DFT results

Within r2SCAN, titanite-type CaSi2O5 (calculated at 600 K) is found to have a frequency at which the normalised accumulated lattice thermal conductivity reaches 50% of 109 cm⁻¹ and a frequency at which the normalised accumulated lattice thermal conductivity reaches 90% of 477 cm⁻¹.
orthorhombic SrLu2O4 (Pnma) (calculated at 600 K) was studied in r2SCAN, where its κ-weighted median phonon group velocity for transport along the most conductive direction equals 2.0 km s⁻¹ and its median phonon lifetime (heat-carrying modes, κ_max direction) equals 3.0 ps.
F on O's site next to interstitial H in HfSiO4 (I41/amd) was studied in HSE06 (remark: some electrons of F_O–H_i(-4) may be the host's own; the host may rearrange around F_O(-1)), where its pairing energy (positive if bound) for (F_O-H_i)′′′′ formed from F_O′ + H_i′ + 2 e⁻ equals 0.32 eV.
Within r²SCAN+rVV10, (XeF2)(IF5) (I4/m) is found to have a bulk modulus of 18 GPa.
12H-Na2Ba6Mn2Ru2O17 was studied in HSE06, where its calculated smallest direct gap equals 2.89 eV.
Within r²SCAN with HSE06 band edges, crystalline VAlN2 deposited on ZrO2, interfacial oxygen 2 nm⁻² (remark: a learned potential made the glass; doubtful) is found to have a hole Schottky barrier of 3.728 eV.
Within r²SCAN+rVV10, Zr2I3Br3 (P-62m) is found to have an energy above the convex hull of 9 meV per atom, a crystal binding energy relative to isolated atoms of 3.94 eV per atom, a volumetric mass density of 4.71 g/cc and an energy of formation including the spin-orbit interaction of -1.330 eV per atom.
Sr2CuSi2O7 (P-421m) was studied in r2SCAN, where its mean phonon frequency ⟨ω⟩ for Sr atoms equals 126 cm⁻¹, its mean phonon frequency ⟨ω⟩ for Cu atoms equals 179 cm⁻¹, its mean phonon frequency ⟨ω⟩ for Si atoms equals 587 cm⁻¹ and its mean phonon frequency ⟨ω⟩ for O atoms equals 467 cm⁻¹.